First-principles data

Sc$_{4}$RhGa$_{3}$ in Pmm2 by r2SCAN meta-GGA → ε$_{2}$ at 3 eV excluding the intraband (Drude) term 12, ε$_{2}$ at 5 eV excluding the intraband (Drude) term 9.0
KPdF$_{4}$ in Cmcm by r2SCAN meta-GGA → electron effective mass along c 0.68 mₑ, electron effective mass along the a axis 1.0 mₑ
Mg$_{2}$GeSe$_{4}$ in Pnma by DFT (PBEsol) → formation energy from the elements -0.83 eV/atom
K2Ni3S4 in Fddd by r2SCAN meta-GGA → max. polar LO freq. 367 cm-1
Mg$_{4}$ZnS$_{2}$SeTe$_{2}$ in Cm by HSE06 hybrid DFT → computed band gap E$_{g}$ 2.50 eV
Sb(0001) deposited on ZnO(10−10) by r²SCAN+rVV10 with HSE06 band edges → Schottky barrier height for electrons 0.388 eV
K$_{4}$Ti$_{3}$S$_{14}$ in C2/c by r²SCAN shifted to the HSE06 gap → computed excess of the optical onset over the energy gap 0.00 eV, direct optical absorption onset E$_{onset}$ at 10 μm⁻¹ 2.35 eV, absorption coefficient at 589 nm from direct transitions 0.00 per μm, maximum theoretical PV efficiency for a 0.5-micrometer-thick absorber (direct absorption only) 17.5 %
amorphous Si53La30Hf17 oxide by r²SCAN+rVV10 (remark: a learned potential made the glass) → vibrational specific heat (harmonic, T = 500 K) 0.514 J/g·K, vibrational specific heat (harmonic, T = 600 K) 0.539 J/g·K
C8H8O3 in P-1 by r²SCAN+rVV10 → conduction-band effective mass 19° off the bc-plane normal 4.0 mₑ, electron effective mass m$_{e}$* (20° off the b-axis) 5.7 mₑ
Nb$_{4}$B$_{2}$SnAs in P-6m2, vanadium-on-Nb substitution (site 1 of 2), site fraction 1/16 by r²SCAN+SOC → near-Fermi-level density of states (DOS, window half-width ≈ 0.4 eV) 0.348 states/eV per atom
Ti$_{2}$TaMn$_{2}$ in Cmcm by r2SCAN meta-GGA → ρλ along the worst axis 28.9 ×10⁻¹⁶ Ω m², current spin polarization -5 %
Mg$_{2}$Zn$_{2}$Se$_{3}$Te in C2 by r2SCAN meta-GGA → formation energy from the elements -1.05 eV/atom
MgZn$_{4}$SeTe$_{4}$ in Imm2 by MACE-MPA-0 (machine-learned potential) → average volume per atom 29.5 Å³ per atom
CuC$_{2}$N$_{3}$ (copper(I) dicyanamide) in Cmcm, under biaxial strain of -1% in the (010) plane by DFT-LDA (remark: doubtful: it relaxed to a cell whose proportions differ from the given one's by over 8%) → average volume per atom 11.9 Å³ per atom
Ge$_{3}$Te$_{2}$Se (10-10) in P3m1, terminated by a half layer of GeTe over GeSe, from the bulk band edges by HSE06 hybrid DFT → surface ionization potential 4.74 eV
Zn2InGa4 in Immm by r2SCAN meta-GGA → V$_{zz}$(Zn) -4.82 ×10²¹ V/m², Zn quadrupolar asymmetry parameter η$_{Q}$ 0.08, magnitude of the Zn quadrupole coupling constant 14.2 MHz, maximum zinc nuclear quadrupole resonance (NQR) frequency 4.26 MHz, V$_{zz}$(In) 3.39 ×10²¹ V/m², In quadrupolar asymmetry parameter η$_{Q}$ 0.88
SiAs$_{2}$O$_{7}$ in P6$_{3}$/m by AK13 → hole effective mass (harmonic mean over directions) 3.304 mₑ
intermetallic BaMgAgZn2 in Imm2 by r2SCAN meta-GGA → bulk modulus K 41 GPa
CoRhAs in P4/nmm by r2SCAN meta-GGA → average Bader volume of Co 10.0 Å³, average Bader volume of Rh 15.5 Å³, average Bader volume of As 13.7 Å³
NaPr2OsO6 in P21/c by r2SCAN meta-GGA → valence-band separation E$_{v1}$ − E$_{v2}$ within the VBM spin channel 0.00 eV
HgPb2Br4 in C2/m, (001) surface, 7.2 Å film by DFT (PBEsol) → computed E$_{g}$ (direct) 1.517 eV
SrMnNiP$_{2}$ (101) in I-4m2, terminated by a half layer of Sr over Mn by r2SCAN meta-GGA → E$_{vac}$ − E$_{F}$ 2.39 eV
Ca$_{2}$V$_{2}$O$_{7}$ (calcium pyrovanadate) in C2/m, (110) surface plane, terminated by 2 O over Ca, from the bulk band edges by HSE06 hybrid DFT → surface ionization potential 7.93 eV
CaY$_{2}$O$_{4}$ in Cmcm, Li-on-Ca substitution (Li$_{Ca}$), in the growth limit that most favours this defect by r²SCAN with HSE06 band edges → defect formation energy at the valence band maximum (q = +1) 1.34 eV, defect formation energy at the valence band maximum (q = 0) 1.91 eV, defect formation energy at the valence band maximum (q = -1) 2.77 eV